First-principles data

* LaSi contact on AlP (110): r2SCAN with HSE06 band edges (remark: this method failed a lab check: a barrier's change between two contacts on one III–V crystal; this method failed a lab check: a barrier's change between two nitrides or other such compounds on Si or Ge) electron barrier 0.649 eV, hole barrier 1.61 eV
* trigonal PtSe2 (0001)/hexagonal LiNbO2 (0001) Schottky contact: r2SCAN+rVV10 with HSE06 band edges (remark: this method failed a lab check: a barrier's change between two metals on one substrate) electron barrier 2.19 eV, hole barrier 0.17 eV
* hexagonal FeSn (0001)/hexagonal Ca5P3O12F (0001) Schottky contact: r2SCAN+rVV10 with HSE06 band edges (remark: this method failed a lab check: a barrier's change between two metals on one substrate) electron barrier 3.70 eV, hole barrier 3.84 eV
* CoSi2 (111)–ML PtS2 interface: r2SCAN+rVV10 with HSE06 band edges (remark: this method failed a lab check: a barrier's change between two contacts, against spectra) electron barrier 1.022 eV, hole barrier 1.628 eV
* Fm-3m YB12(110) on P3121 Te(10-10): r2SCAN+rVV10 with HSE06 band edges (remark: this method failed a lab check: a barrier's change between two metals on one substrate) electron barrier 0.46 eV, hole barrier -0.05 eV
* orthorhombic TiSi (210)/orthorhombic Si2N2O (110) Schottky contact: r2SCAN+rVV10 with HSE06 band edges (remark: this method failed a lab check: a barrier's change between two metals on one substrate) electron barrier 3.80 eV, hole barrier 2.85 eV
* hexagonal MoP (10-11)/tetragonal LaOF (001) Schottky contact: r2SCAN+rVV10 with HSE06 band edges (remark: this method failed a lab check: a barrier's change between two metals on one substrate) electron barrier 3.03 eV, hole barrier 3.37 eV
* Y (10-10)–ML SnS2 interface: r2SCAN+rVV10 with HSE06 band edges (remark: the sheet didn't stay whole; this method failed a lab check: a barrier's change between two contacts, against spectra) electron barrier 0.118 eV, hole barrier 2.346 eV
* AuCu contact on AlSb (001): r2SCAN with HSE06 band edges (remark: this method failed its lab check) electron barrier 1.08 eV, hole barrier 0.49 eV
* Sb (0001)/baddeleyite-type ZrO2 (001): r2SCAN+rVV10 with HSE06 band edges electron barrier 1.53 eV
* HfB2 contact on 6H-SiC (000-1): r2SCAN with HSE06 band edges (remark: this method failed its lab check) electron barrier -0.09 eV, hole barrier 2.99 eV
* GaN with an a-Ca0.9Al0.1O1.05 overlayer: r2SCAN with hybrid band edges (remark: a learned potential made the glass; this method failed a lab check: barrier for electrons) electron barrier 1.265 eV